Calculated properties

1. In5Sn3 [P4/mmm]: DFT-r2SCAN nearest-neighbour In–Sn distance 3.30 Å
2. strontium zirconate [Pnma], under biaxial strain of +1% in the (001) plane: DFT-HSE06 calculated minimum direct band gap 5.302 eV